Calculated properties

monoclinic CdS2Te3Zn4 [Cm, No. 8]
functional: HSE06
unit cell volume: 525.0 Å³
number of formula units Z: 2
volume per atom: 26.25 Å³

orthorhombic nickel bismuthide (NiBi) [Cmcm, No. 63]
functional: r2SCAN
unit cell volume (8 atoms): 149.4 Å³

trigonal Cl6MgNiTl2 [P-3m1, No. 164]
functional: r2SCAN+rVV10
unit cell volume: 470.4 Å³
number of atoms in the cell: 20
volume per atom: 23.52 Å³

monoclinic AsCoSb [P21/c, No. 14]
functional: r2SCAN
unit cell volume: 210.8 Å³
number of formula units Z: 4
volume per atom: 17.57 Å³

monoclinic AgAl4Zn3 [C2/m, No. 12]
functional: r2SCAN
unit cell volume (16 atoms): 248.8 Å³

SnPbO3 [Amm2]
functional: PBEsol
unit cell volume: 138.0 Å³
number of atoms in the cell: 10

tetragonal Si2TaTi [P4/mmm, No. 123]
functional: PBEsol
unit cell volume (4 atoms): 65.33 Å³

orthorhombic ordered Ba0.25Ca0.75Se [Cmmm, No. 65]
functional: SevenNet-l3i5+D3(BJ) (machine-learned potential)
unit cell volume (16 atoms): 449.8 Å³

tetragonal GaMn8 [I4/mmm, No. 139]
functional: GAM
remark: doubtful: a missing or small moment may come from starting with too little spin, or none
unit cell volume (18 atoms): 197.9 Å³

BaPbCu4O4 [P2/c]
functional: r2SCAN
unit cell volume: 321.6 Å³
number of atoms in the cell: 20

tetragonal BaHf2O6Sr [I-42m, No. 121]
functional: PET-OMAD-S (machine-learned potential)
unit cell volume: 277.6 Å³
number of formula units Z: 2
volume per atom: 13.88 Å³

rhombohedral Fe3O8SbZn2 [R-3m, No. 166]
functional: HSE06
unit cell volume (hexagonal axes): 475.0 Å³
number of formula units Z: 3
volume per atom: 11.31 Å³

tetragonal Nb2Ti [I4/mmm, No. 139]
functional: r2SCAN+D3(BJ)-ATM
unit cell volume: 104.9 Å³
number of formula units Z: 2
volume per atom: 17.49 Å³

orthorhombic N4NdTa2 [Cmcm, No. 63]
functional: r2SCAN
unit cell volume (28 atoms): 341.3 Å³

α-SnS [Pnma]
functional: r2SCAN+rVV10
unit cell volume: 196.5 Å³
number of formula units Z: 4

Co6Ta7 μ phase
functional: SevenNet-l3i5 (machine-learned potential)
unit cell volume (hexagonal axes, Z = 3): 562.2 Å³
volume per atom: 14.42 Å³